{"formula": "As2 Hg1", "sg": "Pna2_1", "case": "temperature: 600, bands: hse06, carriers: electrons, doping: 19", "xc": "perturbation theory (r2SCAN)", "electronic permittivity, as AMSET was given it": 15.0}